Sc2GeSe (P4/mmm) by TPSS → volume of the conventional unit cell (Z = 1) 82.46 Å³
IrCoRhAl4 (Amm2) by BEEF-vdW → cell volume V (14 atoms) 203.1 Å³